Simulation summary

r2SCAN run on CaZn5 in P6/mmm, #191 finished: superconducting gap Δ = 0.069 meV, London length λ_L = 38 nm, coherence length ξ = 1900 nm, renormalized Sommerfeld coefficient γ_0(1 + λ_ep) = 6.2 mJ/(K² mol of formula units), density of states at the Fermi level for both spins = 0.31 per eV per atom, free-carrier plasma frequency = 6.3 eV
r2SCAN run on In2Ti5N3 in R-3m, #166 finished: superconducting gap Δ = 0.47 meV, superconducting gap spread = 110 %, London length λ_L = 85 nm, coherence length ξ = 81 nm, renormalized Sommerfeld coefficient γ_0(1 + λ_ep) = 20 mJ/(K² mol of formula units), density of states at the Fermi level for both spins = 0.55 per eV per atom
r2SCAN run on YPd3S4 in Pm-3n finished: superconducting gap Δ = 0.35 meV, superconducting gap spread = 39 %, London length λ_L = 98 nm, coherence length ξ = 100 nm, renormalized Sommerfeld coefficient γ_0(1 + λ_ep) = 18 mJ/(K² mol of formula units), density of states at the Fermi level for both spins = 0.58 per eV per atom
PBEsol+SOC run on SrAu2Al2 in P4/nmm, #129 finished: superconducting gap Δ = 0.096 meV, London length λ_L = 54 nm, coherence length ξ = 860 nm, renormalized Sommerfeld coefficient γ_0(1 + λ_ep) = 8.2 mJ/(K² mol of formula units), density of states at the Fermi level for both spins = 0.46 per eV per atom, free-carrier plasma frequency = 4.5 eV
PBEsol+SOC run on A15 Nb3Te finished: superconducting gap Δ = 0.45 meV, superconducting gap spread = 29 %, London length λ_L = 54 nm, coherence length ξ = 150 nm, renormalized Sommerfeld coefficient γ_0(1 + λ_ep) = 8.1 mJ/(K² mol of formula units), density of states at the Fermi level for both spins = 0.54 per eV per atom